Computed values

Fe3Cr in R-3m, #166
functional: PET-OMat-S (machine-learned potential)
mean atomic volume: 11.4 Å³ per atom

AlKSe2 in I4/mcm, #140, -1.2% (001) biaxial strain
functional: GGA-PBEsol
mean atomic volume: 24.9 Å³ per atom